First-principles data

rhombohedral YOF (R-3m) was studied in DFT-r2SCAN, where its lattice vibrational entropy at 50 K equals 2.4 J/(mol K), its lattice vibrational entropy at 100 K equals 13.2 J/(mol K), its lattice vibrational entropy at 200 K equals 39.9 J/(mol K), its lattice vibrational entropy at 298 K equals 62.4 J/(mol K), its lattice vibrational entropy at 600 K equals 109.5 J/(mol K) and its lattice vibrational entropy at 1000 K equals 146.4 J/(mol K). Within r2SCAN+U, inverse trirutile Cr2WO6 (P4_2/mnm) is found to have a lattice vibrational entropy at 50 K of 4.5 J/(mol K), a lattice vibrational entropy at 100 K of 24.3 J/(mol K), a lattice vibrational entropy at 200 K of 81.0 J/(mol K), a lattice vibrational entropy at 298 K of 136.8 J/(mol K), a lattice vibrational entropy at 600 K of 266.4 J/(mol K) and a lattice vibrational entropy at 1000 K of 374.4 J/(mol K). Within DFT-r2SCAN, K3BiO4 (P-1) is found to have a lattice vibrational entropy at 50 K of 27.2 J/(mol K), a lattice vibrational entropy at 100 K of 82.4 J/(mol K), a lattice vibrational entropy at 200 K of 173.6 J/(mol K), a lattice vibrational entropy at 298 K of 239.2 J/(mol K), a lattice vibrational entropy at 600 K of 368.0 J/(mol K) and a lattice vibrational entropy at 1000 K of 467.2 J/(mol K). B11 ZrAg was studied in DFT-r2SCAN, where its lattice vibrational entropy at 50 K equals 8.8 J/(mol K), its lattice vibrational entropy at 100 K equals 28.2 J/(mol K), its lattice vibrational entropy at 200 K equals 57.4 J/(mol K), its lattice vibrational entropy at 298 K equals 76.2 J/(mol K), its lattice vibrational entropy at 600 K equals 110.4 J/(mol K) and its lattice vibrational entropy at 1000 K equals 135.6 J/(mol K). Within r2SCAN+U, AgCo2F6 (P-1) is found to have a lattice vibrational entropy at 50 K of 19.8 J/(mol K), a lattice vibrational entropy at 100 K of 68.4 J/(mol K), a lattice vibrational entropy at 200 K of 164.7 J/(mol K), a lattice vibrational entropy at 298 K of 238.5 J/(mol K), a lattice vibrational entropy at 600 K of 385.2 J/(mol K) and a lattice vibrational entropy at 1000 K of 497.7 J/(mol K). TaSn2 (Fddd) was studied in DFT-r2SCAN, where its lattice vibrational entropy at 50 K equals 18.0 J/(mol K), its lattice vibrational entropy at 100 K equals 50.7 J/(mol K), its lattice vibrational entropy at 200 K equals 95.7 J/(mol K), its lattice vibrational entropy at 298 K equals 124.2 J/(mol K), its lattice vibrational entropy at 600 K equals 175.8 J/(mol K) and its lattice vibrational entropy at 1000 K equals 213.9 J/(mol K). Within r2SCAN+U, SrCr2F6 (C2/m) is found to have a lattice vibrational entropy at 50 K of 28.8 J/(mol K), a lattice vibrational entropy at 100 K of 82.8 J/(mol K), a lattice vibrational entropy at 200 K of 180.9 J/(mol K), a lattice vibrational entropy at 298 K of 254.7 J/(mol K), a lattice vibrational entropy at 600 K of 400.5 J/(mol K) and a lattice vibrational entropy at 1000 K of 512.1 J/(mol K). Within r2SCAN+U, PbNi(SeO3)2 (Cmc21) is found to have a lattice vibrational entropy at 50 K of 29 J/(mol K), a lattice vibrational entropy at 100 K of 81 J/(mol K), a lattice vibrational entropy at 200 K of 174 J/(mol K), a lattice vibrational entropy at 298 K of 246 J/(mol K), a lattice vibrational entropy at 600 K of 397 J/(mol K) and a lattice vibrational entropy at 1000 K of 518 J/(mol K). Within r2SCAN+rVV10, CaSn2O3 (Pnma) is found to have a lattice vibrational entropy at 50 K of 17.4 J/(mol K), a lattice vibrational entropy at 100 K of 48.6 J/(mol K), a lattice vibrational entropy at 200 K of 108.0 J/(mol K), a lattice vibrational entropy at 298 K of 154.8 J/(mol K), a lattice vibrational entropy at 600 K of 249.6 J/(mol K) and a lattice vibrational entropy at 1000 K of 324.0 J/(mol K). GeI2 (P6_3mc) was studied in r2SCAN+rVV10, where its lattice vibrational entropy at 50 K equals 34.2 J/(mol K), its lattice vibrational entropy at 100 K equals 74.7 J/(mol K), its lattice vibrational entropy at 200 K equals 123.0 J/(mol K), its lattice vibrational entropy at 298 K equals 152.4 J/(mol K), its lattice vibrational entropy at 600 K equals 204.3 J/(mol K) and its lattice vibrational entropy at 1000 K equals 242.4 J/(mol K). In experiments on GeI2 (P-3m1), the standard entropy is 32 cal/(mol K) (298.15 K). Cu2AlSe2S (Cc) was studied in DFT-r2SCAN, where its lattice vibrational entropy at 50 K equals 22.8 J/(mol K), its lattice vibrational entropy at 100 K equals 66.6 J/(mol K), its lattice vibrational entropy at 200 K equals 140.4 J/(mol K), its lattice vibrational entropy at 298 K equals 192.6 J/(mol K), its lattice vibrational entropy at 600 K equals 292.2 J/(mol K) and its lattice vibrational entropy at 1000 K equals 367.8 J/(mol K). FeCo2B (Pnma) was studied in DFT-r2SCAN, where its lattice vibrational entropy at 50 K equals 3.2 J/(mol K), its lattice vibrational entropy at 100 K equals 19.2 J/(mol K), its lattice vibrational entropy at 200 K equals 56.8 J/(mol K), its lattice vibrational entropy at 298 K equals 87.6 J/(mol K), its lattice vibrational entropy at 600 K equals 150.4 J/(mol K) and its lattice vibrational entropy at 1000 K equals 200.0 J/(mol K). Ba3NiSb2O9 (P6_3/mmc) was studied in r2SCAN+U, where its lattice vibrational entropy at 50 K equals 33 J/(mol K), its lattice vibrational entropy at 100 K equals 111 J/(mol K), its lattice vibrational entropy at 200 K equals 255 J/(mol K), its lattice vibrational entropy at 298 K equals 368 J/(mol K), its lattice vibrational entropy at 600 K equals 600 J/(mol K) and its lattice vibrational entropy at 1000 K equals 783 J/(mol K). Ba2BiAlO6 (Fm-3m) was studied in DFT-r2SCAN, where its lattice vibrational entropy at 50 K equals 14 J/(mol K), its lattice vibrational entropy at 100 K equals 59 J/(mol K), its lattice vibrational entropy at 200 K equals 155 J/(mol K), its lattice vibrational entropy at 298 K equals 231 J/(mol K), its lattice vibrational entropy at 600 K equals 389 J/(mol K) and its lattice vibrational entropy at 1000 K equals 512 J/(mol K). CuInCr4S8 (F-43m) was studied in DFT-r2SCAN, where its lattice vibrational entropy at 50 K equals 22 J/(mol K), its lattice vibrational entropy at 100 K equals 90 J/(mol K), its lattice vibrational entropy at 200 K equals 237 J/(mol K), its lattice vibrational entropy at 298 K equals 351 J/(mol K), its lattice vibrational entropy at 600 K equals 580 J/(mol K) and its lattice vibrational entropy at 1000 K equals 755 J/(mol K). Within r2SCAN+U, MgW4O12 (P1) is found to have a lattice vibrational entropy at 50 K of 19 J/(mol K), a lattice vibrational entropy at 100 K of 73 J/(mol K), a lattice vibrational entropy at 200 K of 201 J/(mol K), a lattice vibrational entropy at 298 K of 313 J/(mol K), a lattice vibrational entropy at 600 K of 563 J/(mol K) and a lattice vibrational entropy at 1000 K of 767 J/(mol K). orthorhombic PbHfO3 (Pbam) was studied in DFT-r2SCAN, where its lattice vibrational entropy at 50 K equals 20.5 J/(mol K), its lattice vibrational entropy at 100 K equals 51.0 J/(mol K), its lattice vibrational entropy at 200 K equals 103.0 J/(mol K), its lattice vibrational entropy at 298 K equals 142.0 J/(mol K), its lattice vibrational entropy at 600 K equals 220.5 J/(mol K) and its lattice vibrational entropy at 1000 K equals 282.5 J/(mol K). Within DFT-r2SCAN, AgPtO2 (P2/m) is found to have a lattice vibrational entropy at 50 K of 17.2 J/(mol K), a lattice vibrational entropy at 100 K of 40.0 J/(mol K), a lattice vibrational entropy at 200 K of 76.4 J/(mol K), a lattice vibrational entropy at 298 K of 105.2 J/(mol K), a lattice vibrational entropy at 600 K of 166.0 J/(mol K) and a lattice vibrational entropy at 1000 K of 214.8 J/(mol K). VSe5 (Cmcm) was studied in r2SCAN+rVV10, where its lattice vibrational entropy at 50 K equals 27.6 J/(mol K), its lattice vibrational entropy at 100 K equals 78.6 J/(mol K), its lattice vibrational entropy at 200 K equals 159.6 J/(mol K), its lattice vibrational entropy at 298 K equals 213.6 J/(mol K), its lattice vibrational entropy at 600 K equals 315.0 J/(mol K) and its lattice vibrational entropy at 1000 K equals 390.6 J/(mol K). Within DFT-r2SCAN, BaAs2O6 (P6_3/mcm) is found to have a lattice vibrational entropy at 50 K of 11.7 J/(mol K), a lattice vibrational entropy at 100 K of 39.6 J/(mol K), a lattice vibrational entropy at 200 K of 100.8 J/(mol K), a lattice vibrational entropy at 298 K of 156.6 J/(mol K), a lattice vibrational entropy at 600 K of 285.3 J/(mol K) and a lattice vibrational entropy at 1000 K of 392.4 J/(mol K). Within DFT-r2SCAN, Zr5NiSb3 (P6_3/mcm) is found to have a lattice vibrational entropy at 50 K of 27.9 J/(mol K), a lattice vibrational entropy at 100 K of 105.3 J/(mol K), a lattice vibrational entropy at 200 K of 232.2 J/(mol K), a lattice vibrational entropy at 298 K of 315.9 J/(mol K), a lattice vibrational entropy at 600 K of 468.9 J/(mol K) and a lattice vibrational entropy at 1000 K of 582.3 J/(mol K). Within r2SCAN+U, Li4FeSbO6 (C2) is found to have a lattice vibrational entropy at 50 K of 7 J/(mol K), a lattice vibrational entropy at 100 K of 36 J/(mol K), a lattice vibrational entropy at 200 K of 121 J/(mol K), a lattice vibrational entropy at 298 K of 202 J/(mol K), a lattice vibrational entropy at 600 K of 382 J/(mol K) and a lattice vibrational entropy at 1000 K of 528 J/(mol K). Within DFT-r2SCAN, CaCu3Ga2Ta2O12 (Pn-3) is found to have a lattice vibrational entropy at 50 K of 18 J/(mol K), a lattice vibrational entropy at 100 K of 82 J/(mol K), a lattice vibrational entropy at 200 K of 240 J/(mol K), a lattice vibrational entropy at 298 K of 378 J/(mol K), a lattice vibrational entropy at 600 K of 678 J/(mol K) and a lattice vibrational entropy at 1000 K of 922 J/(mol K). Sc3NiC4 (Immm) was studied in DFT-r2SCAN, where its lattice vibrational entropy at 50 K equals 2.4 J/(mol K), its lattice vibrational entropy at 100 K equals 18.4 J/(mol K), its lattice vibrational entropy at 200 K equals 72.0 J/(mol K), its lattice vibrational entropy at 298 K equals 124.0 J/(mol K), its lattice vibrational entropy at 600 K equals 240.0 J/(mol K) and its lattice vibrational entropy at 1000 K equals 335.2 J/(mol K). beta-BeO was studied in DFT-r2SCAN, where its lattice vibrational entropy at 50 K equals 0.2 J/(mol K), its lattice vibrational entropy at 100 K equals 1.0 J/(mol K), its lattice vibrational entropy at 200 K equals 6.4 J/(mol K), its lattice vibrational entropy at 298 K equals 14.4 J/(mol K), its lattice vibrational entropy at 600 K equals 38.2 J/(mol K) and its lattice vibrational entropy at 1000 K equals 60.8 J/(mol K). In experiments on BeO (hexagonal, P63mc), the standard entropy is 3.37 cal/(mol K). Within DFT-r2SCAN, CuTiO3 (P-1) is found to have a lattice vibrational entropy at 50 K of 4.0 J/(mol K), a lattice vibrational entropy at 100 K of 19.0 J/(mol K), a lattice vibrational entropy at 200 K of 56.5 J/(mol K), a lattice vibrational entropy at 298 K of 90.5 J/(mol K), a lattice vibrational entropy at 600 K of 165.0 J/(mol K) and a lattice vibrational entropy at 1000 K of 225.5 J/(mol K). Within DFT-r2SCAN, BaLa2ZnO5 (I4/mcm) is found to have a lattice vibrational entropy at 50 K of 22.5 J/(mol K), a lattice vibrational entropy at 100 K of 76.5 J/(mol K), a lattice vibrational entropy at 200 K of 175.5 J/(mol K), a lattice vibrational entropy at 298 K of 248.4 J/(mol K), a lattice vibrational entropy at 600 K of 393.3 J/(mol K) and a lattice vibrational entropy at 1000 K of 505.8 J/(mol K). Within r2SCAN+rVV10, BaAg2SiSe2S2 (C2) is found to have a lattice vibrational entropy at 50 K of 60.8 J/(mol K), a lattice vibrational entropy at 100 K of 135.2 J/(mol K), a lattice vibrational entropy at 200 K of 240.8 J/(mol K), a lattice vibrational entropy at 298 K of 312.0 J/(mol K), a lattice vibrational entropy at 600 K of 444.8 J/(mol K) and a lattice vibrational entropy at 1000 K of 545.6 J/(mol K). K2ReF6 (P-3m1) was studied in DFT-r2SCAN, where its lattice vibrational entropy at 50 K equals 34.2 J/(mol K), its lattice vibrational entropy at 100 K equals 98.1 J/(mol K), its lattice vibrational entropy at 200 K equals 200.7 J/(mol K), its lattice vibrational entropy at 298 K equals 274.5 J/(mol K), its lattice vibrational entropy at 600 K equals 418.5 J/(mol K) and its lattice vibrational entropy at 1000 K equals 530.1 J/(mol K). CsSr2Cl5 (Immm) was studied in r2SCAN+rVV10, where its lattice vibrational entropy at 50 K equals 52.8 J/(mol K), its lattice vibrational entropy at 100 K equals 135.2 J/(mol K), its lattice vibrational entropy at 200 K equals 252.0 J/(mol K), its lattice vibrational entropy at 298 K equals 327.2 J/(mol K), its lattice vibrational entropy at 600 K equals 464.0 J/(mol K) and its lattice vibrational entropy at 1000 K equals 565.6 J/(mol K). Within DFT-r2SCAN, Ba2MgF6 (P-3m1) is found to have a lattice vibrational entropy at 50 K of 21.6 J/(mol K), a lattice vibrational entropy at 100 K of 74.7 J/(mol K), a lattice vibrational entropy at 200 K of 174.6 J/(mol K), a lattice vibrational entropy at 298 K of 249.3 J/(mol K), a lattice vibrational entropy at 600 K of 396.0 J/(mol K) and a lattice vibrational entropy at 1000 K of 508.5 J/(mol K). Within DFT-r2SCAN, Ba3MgIrO6 (R-3c) is found to have a lattice vibrational entropy at 50 K of 24 J/(mol K), a lattice vibrational entropy at 100 K of 82 J/(mol K), a lattice vibrational entropy at 200 K of 191 J/(mol K), a lattice vibrational entropy at 298 K of 277 J/(mol K), a lattice vibrational entropy at 600 K of 451 J/(mol K) and a lattice vibrational entropy at 1000 K of 587 J/(mol K).